Calculated properties

1. MgCd2WO6 [R3], at 5 GPa: DD-RSH-CAM computed band gap 5.15 eV